Formula  Symmetry  Functional  Remark  Result
Th3P4-type Th3As4  -  r2SCAN+rVV10  -  magnetic moment 0.00 μB/formula unit
MgPdBi2  Cmce  r2SCAN+rVV10  -  net magnetic moment 0.00 μB per formula unit
Cd2Si2As3P  C2  r2SCAN meta-GGA  -  net magnetic moment 0.00 μB/formula unit
sulvanite Cu3VS4  -  r2SCAN meta-GGA  -  net magnetic moment 0.00 μB/formula unit
CoPd4  I4/mmm  r2SCAN meta-GGA  -  total magnetic moment per formula unit 3.17 μB
NaMnSi2O6 clinopyroxene  -  PBE+U  -  net magnetic moment 4.0 μB/formula unit
normal spinel ferrous orthotitanate  -  DFT (PBEsol)  other calculations of this phase find no net moment  magnetic moment per formula unit 8.00 μB
AgAuBr4  I4/mcm  optB86b-vdW  -  net magnetic moment 0.00 μB per formula unit
Cd2SbO2(PO4)  Cmc21  r2SCAN meta-GGA  -  net magnetic moment 0.00 μB per formula unit
AgCuAl2Se4  I-4  r2SCAN meta-GGA  -  net moment per formula unit 0.00 μB
LiCu2(BF4)F4  P21/c  r2SCAN+rVV10  -  magnetic moment 0.00 μB per formula unit
thallium monofluoride-II  -  r2SCAN meta-GGA  -  net moment per formula unit 0.00 μB